| compound | symmetry | method | remark | result |
|---|---|---|---|---|
| AlFeCr2 | Pmmm, No. 47 | PBEsol | doubtful | volume of the conventional unit cell (4 atoms) 46.01 Å³ |
| SnMgSb2 | R3m, No. 160 | r2SCAN | - | volume of the conventional unit cell (hexagonal axes) 417.9 Å³; number of formula units Z 3; volume per atom 34.82 Å³ |
| ZrTe | I4_1md, No. 109 | PET-OMat-S (machine-learned potential) | - | volume of the conventional unit cell 194.5 Å³; number of formula units Z 4; volume per atom 24.31 Å³ |
| ThHgK2I6 | R3, No. 146 | r²SCAN+rVV10 | - | volume of the conventional unit cell (hexagonal axes, Z = 3) 1471 Å³; volume per atom 49.03 Å³ |